[EAM (force field)] WPt5 (Cmmm): unit cell volume (12 atoms) = 186.5 Å³
[r²SCAN] tetragonal SrLa2Cu (P4mm, tetragonal): unit cell volume (4 atoms) = 132.8 Å³
[r²SCAN] tetragonal HfNb4C5 (I4/m, tetragonal): unit cell volume (20 atoms) = 229.4 Å³
[PET-OMAD-S (machine-learned potential)] trigonal Ti3AlCN (P-3m1, trigonal): unit cell volume = 144.6 Å³, number of formula units Z = 2